{"compound": "Si5O(PO4)6", "space_group": "R-3", "system": "B on Si's site, site 6c at 0 0 0.43", "method": "r²SCAN with HSE06 band edges", "remark": "further charges may be stable", "ε(0/−1) − Ev [eV]": 2.04, "Ec − ε(0/−1) [eV]": 5.81}
{"compound": "wurtzstannite HgCu2GeS4", "system": "vacancy on the copper sublattice", "method": "HSE", "ε(0/−1) − Ev [eV]": 0.05, "Ec − ε(0/−1) [eV]": 1.13}
{"compound": "rock-salt strontium monotelluride", "space_group": "Fm-3m", "system": "iodine at the tellurium position", "method": "HSE", "ε(+1/0) − Ev [eV]": 2.40, "Ec − ε(+1/0) [eV]": 0.05}
{"compound": "4H-gallium monoselenide", "system": "vacancy on the selenium sublattice, 2b site (1/3, 2/3, 0.61)", "method": "r²SCAN+rVV10 with HSE06 band edges", "ε(0/−1) − Ev [eV]": 1.04, "Ec − ε(0/−1) [eV]": 0.82, "ε(−1/−2) − Ev [eV]": 1.25, "Ec − ε(−1/−2) [eV]": 0.61}
{"compound": "Cu2GaAlO4", "space_group": "P-3m1", "system": "N on O's site, site 2d at 1/3 2/3 0.09", "method": "DD-RSH-CAM", "remark": "further charges may be stable", "ε(0/−1) − Ev [eV]": 1.92, "Ec − ε(0/−1) [eV]": 1.77}
{"compound": "Mg4CdS5", "space_group": "I-4m2", "system": "interstitial S", "method": "r²SCAN with HSE06 band edges", "ε(+2/+1) − Ev [eV]": 0.19, "Ec − ε(+2/+1) [eV]": 3.55, "ε(+1/0) − Ev [eV]": 0.72, "Ec − ε(+1/0) [eV]": 3.02, "ε(0/−2) − Ev [eV]": 3.39, "Ec − ε(0/−2) [eV]": 0.35}
{"compound": "CoSbS3", "space_group": "Pnma", "system": "sulfur-on-antimony antisite defect", "method": "HSE", "remark": "further charges may be stable", "ε(+1/−1) − Ev [eV]": 0.06, "Ec − ε(+1/−1) [eV]": 0.99}
{"compound": "Sb2TeSe2", "space_group": "R3m", "system": "nitrogen at the tellurium position", "method": "r²SCAN+rVV10 with HSE06 band edges", "ε(0/−1) − Ev [eV]": 0.00, "Ec − ε(0/−1) [eV]": 0.64}